* Sn2O(CN2) [Pccn]: r2SCAN with spin–orbit coupling S_undoped(900 K) -103 μV K⁻¹
* ordered Hg0.5Zn0.5Se [Pna21]: HSE06 with spin–orbit coupling Seebeck coefficient along a at zero doping and T = 600 K -625 μV K⁻¹, Seebeck coefficient along a at zero doping and T = 900 K -415 μV K⁻¹, intrinsic Seebeck coefficient along the b axis at 900 K -434 μV K⁻¹, Seebeck coefficient Sc of the undoped material at 600 K -699 μV K⁻¹, Seebeck coefficient Sc of the undoped material at 900 K -460 μV K⁻¹
* TbPdAs [Pnma]: r2SCAN with spin–orbit coupling (remark: The undoped crystal's own electrons and holes change the coefficient by 10 μV/K or more up to 10¹⁹ per cm³ at 300 K, up to 10²⁰ at 600 K and up to 10²⁰ at 900 K, and the second set's often at heavier doping and lower temperature too. Those values, of which some even have their sign reversed, hang on the overlap, and on giving electrons and holes the same relaxation time. r2SCAN can close a real gap. In the DFT code and without spin-orbit coupling, HSE06 gives these bands no gap) S_undoped(300 K) 5 μV K⁻¹, S_undoped(600 K) -8 μV K⁻¹, S_undoped(900 K) -22 μV K⁻¹
* Ge3As2P [C2/m]: HSE06 with spin–orbit coupling undoped Seebeck coefficient along the best-conducting direction at 600 K 555 μV K⁻¹, undoped Seebeck coefficient along the best-conducting direction at 900 K 349 μV K⁻¹, undoped Seebeck coefficient along the second-best conducting direction at 600 K -218 μV K⁻¹, undoped Seebeck coefficient along the second-best conducting direction at 900 K -164 μV K⁻¹, undoped Seebeck coefficient along the third-best conducting direction at 600 K -913 μV K⁻¹, undoped Seebeck coefficient along the third-best conducting direction at 900 K -696 μV K⁻¹
* Rb2PtC2 [P-3m1]: HSE06 with spin–orbit coupling Seebeck coefficient along a at zero doping and T = 900 K -918 μV K⁻¹, Seebeck coefficient Sc of the undoped material at 900 K 99 μV K⁻¹
* DyCdGa [P-62m]: HSE06 S_undoped(300 K) -11 μV K⁻¹, S_undoped(600 K) -19 μV K⁻¹, S_undoped(900 K) -22 μV K⁻¹
* BaYAgTe3 [Cmcm]: r2SCAN with spin–orbit coupling (remark: The undoped crystal's own electrons and holes change the coefficient by 10 μV/K or more up to 10¹⁸ per cm³ at 900 K, and the second set's often at heavier doping and lower temperature too. Those values hang on the gap, and on giving electrons and holes the same relaxation time. r2SCAN usually makes a gap too narrow. HSE06 gives these bands a gap of 1.09 eV) Seebeck coefficient along a at zero doping and T = 600 K -64 μV K⁻¹, Seebeck coefficient along a at zero doping and T = 900 K -108 μV K⁻¹, intrinsic Seebeck coefficient along the b axis at 600 K 40 μV K⁻¹, intrinsic Seebeck coefficient along the b axis at 900 K 41 μV K⁻¹, Seebeck coefficient Sc of the undoped material at 600 K 361 μV K⁻¹, Seebeck coefficient Sc of the undoped material at 900 K 274 μV K⁻¹
* AgSn2TeS3 [R-3m]: r2SCAN with spin–orbit coupling (remark: The undoped crystal's own electrons and holes change the coefficient by 10 μV/K or more up to 10¹⁹ per cm³ at 300 K, up to 10²⁰ at 600 K and up to 10²¹ at 900 K, and the second set's often at heavier doping and lower temperature too. Those values, of which some even have their sign reversed, hang on the gap, and on giving electrons and holes the same relaxation time. r2SCAN usually makes a gap too narrow. HSE06 gives these bands a gap of 0.49 eV) Seebeck coefficient along a at zero doping and T = 300 K -289 μV K⁻¹, Seebeck coefficient along a at zero doping and T = 600 K -196 μV K⁻¹, Seebeck coefficient along a at zero doping and T = 900 K -168 μV K⁻¹, Seebeck coefficient Sc of the undoped material at 300 K 221 μV K⁻¹, Seebeck coefficient Sc of the undoped material at 600 K 124 μV K⁻¹, Seebeck coefficient Sc of the undoped material at 900 K 83 μV K⁻¹
* ZnPt3O6 [Cmmm]: HSE06 with spin–orbit coupling Seebeck coefficient along a at zero doping and T = 600 K -1098 μV K⁻¹, Seebeck coefficient along a at zero doping and T = 900 K -824 μV K⁻¹, intrinsic Seebeck coefficient along the b axis at 600 K -1083 μV K⁻¹, intrinsic Seebeck coefficient along the b axis at 900 K -798 μV K⁻¹, Seebeck coefficient Sc of the undoped material at 600 K 824 μV K⁻¹, Seebeck coefficient Sc of the undoped material at 900 K 585 μV K⁻¹
* CdPd3O4 [Pm-3n]: r2SCAN with spin–orbit coupling (remark: The undoped crystal's own electrons and holes change the coefficient by 10 μV/K or more up to 10²⁰ per cm³ at 300 K, up to 10²¹ at 600 K and up to 10²¹ at 900 K, and the second set's often at heavier doping and lower temperature too. Those values, of which some even have their sign reversed, hang on the overlap, and on giving electrons and holes the same relaxation time. r2SCAN can close a real gap) S_undoped(300 K) -11 μV K⁻¹, S_undoped(600 K) 18 μV K⁻¹, S_undoped(900 K) 25 μV K⁻¹
* Mg3Si9B36C [R3m]: HSE06 with spin–orbit coupling Seebeck coefficient along a at zero doping and T = 900 K -478 μV K⁻¹, Seebeck coefficient Sc of the undoped material at 900 K -456 μV K⁻¹
* Li2Si [R-3m]: r2SCAN with spin–orbit coupling (remark: The undoped crystal's own electrons and holes change the coefficient by 10 μV/K or more up to 10²¹ per cm³ at 300 K, up to 10²¹ at 600 K and up to 10²¹ at 900 K, and the second set's often at heavier doping and lower temperature too. Those values, of which some even have their sign reversed, hang on the overlap, and on giving electrons and holes the same relaxation time. r2SCAN can close a real gap. HSE06 gives these bands no gap) Seebeck coefficient along a at zero doping and T = 300 K -2 μV K⁻¹, Seebeck coefficient along a at zero doping and T = 600 K -5 μV K⁻¹, Seebeck coefficient along a at zero doping and T = 900 K -7 μV K⁻¹, Seebeck coefficient Sc of the undoped material at 300 K -5 μV K⁻¹, Seebeck coefficient Sc of the undoped material at 600 K -10 μV K⁻¹, Seebeck coefficient Sc of the undoped material at 900 K -15 μV K⁻¹